DFT results

When CrH$_{2}$ (I4/mmm) is calculated with r2SCAN, the electronic DOS at the Fermi energy is 0.18 per eV per atom. We ran r2SCAN+rVV10 on Sr$_{3}$LaY$_{2}$Te$_{6}$ (C2/m) and found that its mean net atomic charge of Sr from Bader analysis is 1.41 e, its mean net atomic charge of La from Bader analysis is 1.53 e, its mean net atomic charge of Y from Bader analysis is 1.72 e and its mean net atomic charge of Te from Bader analysis is -1.53 e.